Simulation summary

Crystal; Symmetry; Theory; Result
Ge₂V₃C₃Sn₂; P3m1; MACE-MPA-0 (machine-learned potential); "unit cell volume 164.6 Å³; number of formula units Z 1"
yttrium scandium indium arsenide (YSc₂InAs); P4/mmm; r2SCAN+rVV10; "unit cell volume 133.2 Å³; number of formula units Z 1"
barium tin titanium oxide (Ba₂SnTiO₆); Amm2; DFT-PBE; "unit cell volume (20 atoms) 283.7 Å³; volume per atom 14.18 Å³"
Ti₂GeC; R3m; HSE12s; unit cell volume (hexagonal axes, Z = 3) 157.1 Å³
1T-Sc₂CCl₂; -; r2SCAN+D3(BJ); "unit cell volume 89.83 Å³; number of formula units Z 1; volume per atom 17.97 Å³"
palladium zirconium fluoride (PdZrF₆); R3̄; DFT-r2SCAN; "unit cell volume (hexagonal axes, 24 atoms) 369.8 Å³; volume per atom 15.41 Å³"
β-quartz germanium oxide; P6₂22; DFT-r2SCAN; "unit cell volume (Z = 3) 147.0 Å³; volume per atom 16.33 Å³"
Fe₆BGe₂; P6̄2m; MACE-MPA-0 (machine-learned potential); unit cell volume (Z = 1) 100.8 Å³
post-perovskite magnesium metagermanate; -; PET-OMat-S (machine-learned potential); unit cell volume (Z = 4) 189.9 Å³
SrIr2Ga2; Fddd; DFT-r2SCAN; unit cell volume (40 atoms) 817.6 Å³
lithium yttrium ruthenium oxide (LiY₂RuO₆); C2/m; DFT-HSE06; "unit cell volume 227.7 Å³; number of formula units Z 2; volume per atom 11.39 Å³"
Ag-Cu compound AgCu₇; P6̄m2; GFN1-xTB (tight binding); unit cell volume (8 atoms) 127.9 Å³
orthorhombic perovskite sodium trifluoromanganate; -; optB88-vdW; unit cell volume (Z = 4) 254.2 Å³
niobium vanadium oxide (Nb₂VO₅); Cmcm; r2SCAN+U; "unit cell volume 359.0 Å³; number of formula units Z 4; volume per atom 11.22 Å³"
rhombohedral antimony tritelluride; -; PET-OMat-S+D3(BJ) (machine-learned potential); "unit cell volume (hexagonal axes) 479.5 Å³; number of atoms in the cell 15; volume per atom 31.97 Å³"
ordered Sn₀.₅Ge₀.₅; I4̄m2; DFT-PBEsol; "unit cell volume 90.20 Å³; number of atoms in the cell 4; volume per atom 22.55 Å³"